{"formula": "La2CoAuN", "sg": "P4/mmm", "xc": "r2SCAN", "ħω_p [eV]": 3.38, "rms Fermi velocity ⟨v_F²⟩^(1/2) [×10⁵ m/s]": 4.07, "resistivity–mean free path product (ρλ) [×10⁻¹⁶ Ω m²]": 18.8, "minimum plasma energy ħω_p [eV]": 3.08, "maximum plasma frequency [eV]": 3.90, "ρ × λ (best axis) [×10⁻¹⁶ Ω m²]": 13.9}
{"formula": "Zr4Ni3Al16", "sg": "P4/mmm", "xc": "r2SCAN", "ħω_p [eV]": 3.71, "rms Fermi velocity ⟨v_F²⟩^(1/2) [×10⁵ m/s]": 4.62, "resistivity–mean free path product (ρλ) [×10⁻¹⁶ Ω m²]": 17.8, "minimum plasma energy ħω_p [eV]": 3.30, "maximum plasma frequency [eV]": 3.89, "ρ × λ (best axis) [×10⁻¹⁶ Ω m²]": 17.0}
{"formula": "TiNb3Ga4", "sg": "Pmn21", "xc": "r2SCAN", "ħω_p [eV]": 2.79, "rms Fermi velocity ⟨v_F²⟩^(1/2) [×10⁵ m/s]": 3.49, "resistivity–mean free path product (ρλ) [×10⁻¹⁶ Ω m²]": 23.3, "minimum plasma energy ħω_p [eV]": 2.73, "maximum plasma frequency [eV]": 2.88, "ρ × λ (best axis) [×10⁻¹⁶ Ω m²]": 21.2}
{"formula": "RuMn5V4", "sg": "P4/mmm, tetragonal", "xc": "r2SCAN", "ħω_p [eV]": 3.50, "rms Fermi velocity ⟨v_F²⟩^(1/2) [×10⁵ m/s]": 3.01, "resistivity–mean free path product (ρλ) [×10⁻¹⁶ Ω m²]": 14.5, "minimum plasma energy ħω_p [eV]": 2.87, "maximum plasma frequency [eV]": 3.78, "ρ × λ (best axis) [×10⁻¹⁶ Ω m²]": 12.6}
{"formula": "Ta3CoAl2C", "sg": "Fd-3m", "xc": "r2SCAN", "ħω_p [eV]": 2.37, "rms Fermi velocity ⟨v_F²⟩^(1/2) [×10⁵ m/s]": 2.88, "resistivity–mean free path product (ρλ) [×10⁻¹⁶ Ω m²]": 27.7}
{"formula": "GdBi4O8", "sg": "Cm", "xc": "r2SCAN", "ħω_p [eV]": 0.39, "rms Fermi velocity ⟨v_F²⟩^(1/2) [×10⁵ m/s]": 1.62, "resistivity–mean free path product (ρλ) [×10⁻¹⁶ Ω m²]": 591, "minimum plasma energy ħω_p [eV]": 0.11, "maximum plasma frequency [eV]": 0.64, "ρ × λ (best axis) [×10⁻¹⁶ Ω m²]": 224}
{"formula": "Al3In8Ba3", "sg": "C2/m, monoclinic", "xc": "r2SCAN", "ħω_p [eV]": 3.74, "rms Fermi velocity ⟨v_F²⟩^(1/2) [×10⁵ m/s]": 6.34, "resistivity–mean free path product (ρλ) [×10⁻¹⁶ Ω m²]": 23.9, "minimum plasma energy ħω_p [eV]": 3.00, "maximum plasma frequency [eV]": 4.26, "ρ × λ (best axis) [×10⁻¹⁶ Ω m²]": 20.8}
{"formula": "SnGa5In6", "sg": "C2/m, monoclinic", "xc": "r2SCAN", "ħω_p [eV]": 7.26, "rms Fermi velocity ⟨v_F²⟩^(1/2) [×10⁵ m/s]": 10.7, "resistivity–mean free path product (ρλ) [×10⁻¹⁶ Ω m²]": 10.7, "minimum plasma energy ħω_p [eV]": 6.73, "maximum plasma frequency [eV]": 7.62, "ρ × λ (best axis) [×10⁻¹⁶ Ω m²]": 9.85}
{"formula": "Zn2ZrMg", "sg": "P4/mmm, tetragonal", "xc": "r2SCAN", "ħω_p [eV]": 5.05, "rms Fermi velocity ⟨v_F²⟩^(1/2) [×10⁵ m/s]": 6.82, "resistivity–mean free path product (ρλ) [×10⁻¹⁶ Ω m²]": 13.5, "minimum plasma energy ħω_p [eV]": 3.76, "maximum plasma frequency [eV]": 6.96, "ρ × λ (best axis) [×10⁻¹⁶ Ω m²]": 7.51}
{"formula": "Pb3TlCs4F12", "sg": "Im-3m, cubic", "xc": "r2SCAN", "ħω_p [eV]": 1.52, "rms Fermi velocity ⟨v_F²⟩^(1/2) [×10⁵ m/s]": 3.44, "resistivity–mean free path product (ρλ) [×10⁻¹⁶ Ω m²]": 75.5}
{"formula": "ZnMg2La3", "sg": "P4/mmm, tetragonal", "xc": "r2SCAN", "ħω_p [eV]": 2.98, "rms Fermi velocity ⟨v_F²⟩^(1/2) [×10⁵ m/s]": 3.24, "resistivity–mean free path product (ρλ) [×10⁻¹⁶ Ω m²]": 20.8, "minimum plasma energy ħω_p [eV]": 2.90, "maximum plasma frequency [eV]": 3.01, "ρ × λ (best axis) [×10⁻¹⁶ Ω m²]": 19.7}
{"formula": "Sc6As2PSe3", "sg": "C2/m", "xc": "r2SCAN", "ħω_p [eV]": 3.71, "rms Fermi velocity ⟨v_F²⟩^(1/2) [×10⁵ m/s]": 5.15, "resistivity–mean free path product (ρλ) [×10⁻¹⁶ Ω m²]": 19.4, "minimum plasma energy ħω_p [eV]": 3.09, "maximum plasma frequency [eV]": 4.03, "ρ × λ (best axis) [×10⁻¹⁶ Ω m²]": 17.0}
{"formula": "Al2CoLa", "sg": "Cmcm, orthorhombic", "xc": "r2SCAN", "ħω_p [eV]": 3.35, "rms Fermi velocity ⟨v_F²⟩^(1/2) [×10⁵ m/s]": 4.38, "resistivity–mean free path product (ρλ) [×10⁻¹⁶ Ω m²]": 20.2, "minimum plasma energy ħω_p [eV]": 3.10, "maximum plasma frequency [eV]": 3.51, "ρ × λ (best axis) [×10⁻¹⁶ Ω m²]": 18.3}
{"formula": "TiNi3Te4", "sg": "P-43m, cubic", "xc": "r2SCAN", "ħω_p [eV]": 2.73, "rms Fermi velocity ⟨v_F²⟩^(1/2) [×10⁵ m/s]": 2.90, "resistivity–mean free path product (ρλ) [×10⁻¹⁶ Ω m²]": 21.3}
{"formula": "IrFe2Ta", "sg": "P4/mmm, tetragonal", "xc": "r2SCAN", "ħω_p [eV]": 5.13, "rms Fermi velocity ⟨v_F²⟩^(1/2) [×10⁵ m/s]": 4.83, "resistivity–mean free path product (ρλ) [×10⁻¹⁶ Ω m²]": 9.57, "minimum plasma energy ħω_p [eV]": 5.07, "maximum plasma frequency [eV]": 5.26, "ρ × λ (best axis) [×10⁻¹⁶ Ω m²]": 8.97}
{"formula": "InCaSb", "sg": "Cmcm, orthorhombic", "xc": "r2SCAN+rVV10", "ħω_p [eV]": 1.08, "rms Fermi velocity ⟨v_F²⟩^(1/2) [×10⁵ m/s]": 4.98, "resistivity–mean free path product (ρλ) [×10⁻¹⁶ Ω m²]": 229, "minimum plasma energy ħω_p [eV]": 0.68, "maximum plasma frequency [eV]": 1.55, "ρ × λ (best axis) [×10⁻¹⁶ Ω m²]": 122}